Calculated properties

monoclinic CoGe
functional: hybrid DFT (HSE06)
unit-cell volume: 204.7 Å³
number of formula units Z: 8